Task: estimate the HSE06 hybrid DFT result for Al$_{2}$Co$_{3}$PtRh$_{2}$ [#47].
Answer: conventional cell volume (8 atoms) 106.8 Å³

Q: What does DFT (PBEsol) give for LaScO3 [R3c]?
A: The conventional cell volume (hexagonal axes, 30 atoms) is 394.5 Å³.

Task: estimate the r²SCAN+rVV10 result for AgITe$_{3}$ [#53].
Answer: conventional cell volume (Z = 4) 682.2 Å³

Task: estimate the DFT (PBEsol) result for Cd$_{5}$HgSe$_{3}$Te$_{3}$ [#156].
Answer: conventional cell volume 376.1 Å³ and number of atoms in the cell 12

Task: estimate the r2SCAN meta-GGA result for B$_{8}$Ca$_{2}$H$_{2}$O$_{15}$ [#2].
Answer: conventional cell volume 526.5 Å³, number of formula units Z 2 and volume per atom 9.750 Å³

Task: estimate the r²SCAN+U result for La$_{4}$MgMo$_{2}$O$_{12}$ [#2].
Answer: conventional cell volume 240.2 Å³ and number of atoms in the cell 19

Q: What does DFT-LDA give for C$_{4}$Ca$_{3}$MgN$_{8}$ [#166]?
A: The conventional cell volume (hexagonal axes) is 623.1 Å³ and the number of atoms in the cell is 48.

Q: What does vdW-DF give for CuLa$_{4}$Ru [#65]?
A: The conventional cell volume (Z = 2) is 423.8 Å³.

Q: What does BEEF-vdW give for TaMo2S5Se [P3m1]?
A: The conventional cell volume is 184.0 Å³ and the number of formula units Z is 1.

Q: What does r²SCANh give for Bi$_{16}$Mg$_{7}$O$_{48}$Sc [#69]?
A: The conventional cell volume (288 atoms) is 3649 Å³.

Task: estimate the r²SCAN+rVV10 result for Ba$_{2}$Bi$_{6}$Sc [#225].
Answer: conventional cell volume 1220 Å³ and number of formula units Z 4

Task: estimate the MACE-MPA-0 (machine-learned potential) result for AuNi$_{3}$ [#12].
Answer: conventional cell volume (8 atoms) 102.1 Å³ and volume per atom 12.76 Å³

Q: What does DFT (PBEsol) give for HgSeTe$_{4}$Zn$_{4}$ [#107]?
A: The conventional cell volume is 487.6 Å³ and the number of atoms in the cell is 20.

Task: estimate the SOGGA result for CsNO$_{3}$ [#59].
Answer: conventional cell volume 171.5 Å³ and number of atoms in the cell 10

Task: estimate the DFT (PBE) result for AlGa$_{6}$Sb$_{7}$ [#8].
Answer: conventional cell volume 842.4 Å³ and number of atoms in the cell 28

Q: What does r2SCAN meta-GGA give for AsGa$_{3}$P$_{2}$ [#119]?
A: The conventional cell volume (12 atoms) is 252.6 Å³.